Formula & Symmetry & Theory & Result \\
\hline
Sr$_2$MgPuO$_6$ & P2$_1$/c, no. 14 & r2SCAN shifted to the HSE06 gap with spin–orbit coupling & n(0) 1.95; high-frequency dielectric constant 3.80; index of refraction n for 589 nm light 1.99; birefringence in the long-wavelength limit 0.012; 589 nm birefringence 0.013; V$_d$ 37 \\
Li$_3$ScTi$_2$S$_6$ & P$\bar{1}$, no. 2 & r2SCAN shifted to the HSE06 gap & n(0) 3.29; high-frequency dielectric constant 10.8; birefringence in the long-wavelength limit 1.145; 589 nm birefringence 1.699; absorption threshold for vertical transitions at α = 1 μm⁻¹ 1.39 eV; absorption threshold for vertical transitions at α = 10 μm⁻¹ 1.52 eV \\